| Compound | Symmetry | Theory | Remark | Result |
|---|---|---|---|---|
| ZrMn6AlIn3Sn2 | P-6m2, No. 187 | PBEsol | another spin order may be lower | net magnetic moment per formula unit 12.25 μB |
| Ca2MgN2 | Cmc21, No. 36 | r²SCAN | - | total magnetic moment 0.00 μB per formula unit |
| Cs3Bi7 | P212121, No. 19 | r2SCAN+rVV10 | - | magnetic moment per formula unit 0.00 μB |
| potassium hexafluoromolybdate(III) | Ia-3, No. 206 | r²SCAN | the magnetic order is undecided | net moment 3.0 μB per formula unit |
| BaGa2As2O7 | R-3, No. 148 | r2SCAN+rVV10 | - | total spin moment 0.00 μB per formula unit |
| Fe2SeS3 | Pm, No. 6 | r2SCAN+rVV10 | - | total magnetic moment per formula unit 0.00 μB |
| Li3Mn2GeAs | P4mm, No. 99 | r²SCAN | - | magnetic moment 0.00 μB per formula unit |
| NaLiCr2S4 | Imma, No. 74 | r²SCAN | - | total magnetic moment 6.0 μB/formula unit |
| brownmillerite Sr2In2O5 | Ima2, No. 46 | PBE | - | magnetic moment per formula unit 0.00 μB |
| SrCoO3 | P4/mmm | r2SCAN+U | - | net magnetic moment 2.87 μB/formula unit |
| Ti7TaC8 | Fm-3m, No. 225 | r²SCAN | - | total spin moment 0.00 μB per formula unit |
| Zr3HgAl | Cmmm, No. 65 | PBEsol | - | magnetic moment 0.00 μB/formula unit |